Computed values

## SrNi<sub>7</sub>Al<sub>8</sub> in #166
r2SCAN meta-GGA results
unit cell volume (hexagonal axes, Z = 3): 683.0 Å³
volume per atom: 14.23 Å³

## Cd<sub>2</sub>YAg in #44
SevenNet-0 (machine-learned potential) results
unit cell volume: 179.4 Å³
number of formula units Z: 2

## Ag<sub>2</sub>ZnSiS<sub>2</sub>Se<sub>2</sub> in #42
HSE06 hybrid DFT results
unit cell volume (32 atoms): 725.4 Å³

## InGaAl3As5 in Cm
DFT (PBEsol) results
volume of the conventional unit cell: 475.2 Å³
number of formula units Z: 2

## HgCd<sub>2</sub>S<sub>2</sub>Se in #160
HSE06 hybrid DFT results
cell volume V (hexagonal axes, Z = 3): 482.3 Å³
volume per atom: 26.79 Å³

## Ga3PAsSb in Cm
DFT (PBE) results
conventional cell volume (24 atoms): 594.6 Å³

## Cu3HfTa6O19 in P63/m
r2SCAN meta-GGA results
cell volume: 687.9 Å³
number of formula units Z: 2

## Sc2Se3 in Fddd
MACE-MPA-0 (machine-learned potential) results
unit cell volume (80 atoms): 1964 Å³

## Na9NTe3 in Pm-3m
PBEsol+D3(BJ) results
cell volume: 310.5 Å³
number of formula units Z: 1

## VNbO<sub>4</sub> in #44
SevenNet-l3i5 (machine-learned potential) results
volume of the unit cell: 228.8 Å³
number of formula units Z: 2
volume per atom: 19.07 Å³

## TcNi<sub>2</sub> in #71
r2SCAN meta-GGA results
volume of the conventional unit cell (Z = 2): 69.72 Å³

## Nd<sub>2</sub>CuTiO<sub>6</sub> in #2
r2SCAN meta-GGA results
cell volume: 241.2 Å³
number of formula units Z: 2

## Ba<sub>2</sub>SrCoSe<sub>6</sub> in #225
r2SCAN meta-GGA results
unit cell volume: 1142 Å³
number of formula units Z: 4

## MgZn7S8 in P3m1
MACE-MPA-0 (machine-learned potential) results
conventional cell volume (16 atoms): 329.8 Å³

## iron monotelluride (FeTe) in #194
DFT (PBEsol) results
unit cell volume: 69.15 Å³
number of formula units Z: 2
volume per atom: 17.29 Å³

## Ba<sub>2</sub>BiInS<sub>5</sub> in #36
r2SCAN meta-GGA results
unit cell volume (36 atoms): 997.5 Å³

## Fe(SO<sub>4</sub>)<sub>2</sub> in #1
r²SCAN+U results
unit cell volume: 437.6 Å³
number of atoms in the cell: 33

## SnPbS2 in Imma
MACE-MPA-0 (machine-learned potential) results
conventional cell volume: 837.5 Å³
number of formula units Z: 8

## Ni<sub>3</sub>Ir<sub>2</sub>Co<sub>5</sub> in #156
PET-OMat-S (machine-learned potential) results
unit cell volume: 118.7 Å³
number of atoms in the cell: 10

## HgCd<sub>3</sub>S<sub>3</sub>Se in #160
DFT-LDA results
volume of the conventional unit cell (hexagonal axes, 24 atoms): 601.4 Å³

## SrNdAlGeO6 in P42/m
r2SCAN meta-GGA results
unit-cell volume: 216.2 Å³
number of atoms in the cell: 20

## AuGaSSe in #24
r2SCAN meta-GGA results
volume of the unit cell: 363.9 Å³
number of formula units Z: 4

## Rb<sub>2</sub>TlCl<sub>5</sub> in #107
HSE06 hybrid DFT results
conventional cell volume: 571.9 Å³
number of formula units Z: 2

## GaIn2NAs2 in I-4m2
DFT (PBE) results
unit cell volume (12 atoms): 271.4 Å³

## zeta-Ta<sub>4</sub>C<sub>3</sub> in #166
DFT (PBEsol) results
cell volume V (hexagonal axes): 254.0 Å³
number of atoms in the cell: 21

## Zr<sub>3</sub>Sc<sub>3</sub>Rh<sub>4</sub>In<sub>6</sub> in #38
r2SCAN meta-GGA results
unit cell volume: 638.5 Å³
number of formula units Z: 2

## CdSc<sub>2</sub>O in #166
DFT (PBEsol) results
unit cell volume (hexagonal axes): 193.9 Å³
number of formula units Z: 3

## Nb<sub>6</sub>AlSb in #200
DFT-LDA results
unit-cell volume (Z = 1): 138.2 Å³

## Na6GeWO8 in P2
PET-OMat-S (machine-learned potential) results
unit cell volume: 197.9 Å³
number of formula units Z: 1

## Ba<sub>5</sub>Sb<sub>2</sub>O<sub>2</sub> in #123
r2SCAN meta-GGA results
conventional cell volume (Z = 1): 303.7 Å³

## CoNi<sub>2</sub>Cu in #160
EAM (force field) results
unit-cell volume (hexagonal axes, 12 atoms): 134.0 Å³

## Mg<sub>3</sub>PAs in #67
DFT (PBEsol) results
unit cell volume (20 atoms): 447.3 Å³